Simulation summary

BaCaO6SnTi in #216
functional: MACE-MPA-0 (machine-learned potential)
volume of the unit cell (Z = 4): 527.3 Å³

CdZnTe2 in P-4m2
functional: PET-MAD-S 1.6 (machine-learned potential)
volume of the unit cell: 126.8 Å³
number of formula units Z: 1

ClF6K3Re in #127
functional: r2SCAN
volume of the unit cell: 401.5 Å³
number of atoms in the cell: 22

BaRh2Zn in R3m
functional: PBEsol
volume of the unit cell (hexagonal axes): 270.7 Å³
number of formula units Z: 3

Gd2HgPb3 in Cmmm
functional: r2SCAN
volume of the unit cell (Z = 2): 331.4 Å³

C2CuGeMo4 in #187
functional: r2SCAN
volume of the unit cell (8 atoms): 104.2 Å³

AgLaO2 in #194
functional: LDA
volume of the unit cell: 149.7 Å³
number of atoms in the cell: 8
volume per atom: 18.72 Å³

Ga2IP in #156
functional: rVV10
volume of the unit cell: 492.5 Å³
number of atoms in the cell: 16

tetradymite (Bi2STe2)
functional: MACE-MPA-0+D3(BJ) (machine-learned potential)
volume of the unit cell (hexagonal axes, Z = 3): 464.0 Å³
volume per atom: 30.93 Å³

K6PtSb2 in #166
functional: r2SCAN+rVV10
volume of the unit cell (hexagonal axes): 953.6 Å³
number of atoms in the cell: 27

Ba3NiS4 in #167
functional: PBEsol
volume of the unit cell (hexagonal axes): 1309 Å³
number of formula units Z: 6

N3Sc2Y in #12
functional: LDA
volume of the unit cell (Z = 4): 287.1 Å³
volume per atom: 11.96 Å³

Ga in Im-3m
functional: r2SCAN
volume of the unit cell: 36.20 Å³
number of atoms in the cell: 2
volume per atom: 18.10 Å³

B4S4Se3Te in #1
functional: PET-MAD-S 1.6+D3(BJ) (machine-learned potential)
volume of the unit cell (12 atoms): 293.6 Å³
volume per atom: 24.46 Å³

InN2Y in #139
functional: PBE
volume of the unit cell: 447.6 Å³
number of atoms in the cell: 32
volume per atom: 13.99 Å³

N7Sc4Y3 in #12
functional: PBE
volume of the unit cell (28 atoms): 361.7 Å³

TaNb2Rh3 in P4/mmm
functional: r2SCAN
volume of the unit cell (Z = 1): 93.79 Å³
volume per atom: 15.63 Å³

CCdOSi in #156
functional: MACE-MPA-0 (machine-learned potential)
volume of the unit cell (Z = 1): 55.98 Å³

AlGaLi2Te4 in #82
functional: PET-OMat-S (machine-learned potential)
volume of the unit cell (16 atoms): 491.6 Å³
volume per atom: 30.72 Å³

Se2Zn in #113
functional: r2SCAN
volume of the unit cell: 154.2 Å³
number of atoms in the cell: 6

O6RuSr2Ti in #123
functional: MACE-MPA-0 (machine-learned potential)
volume of the unit cell (10 atoms): 124.5 Å³

HfNb3C4 in C2/m
functional: r2SCAN
volume of the unit cell (Z = 2): 184.3 Å³

B4O8Ti in #88
functional: HSE06
volume of the unit cell (Z = 4): 635.4 Å³
volume per atom: 12.22 Å³

O2RaSr in #166
functional: r2SCAN
volume of the unit cell (hexagonal axes): 242.0 Å³
number of atoms in the cell: 12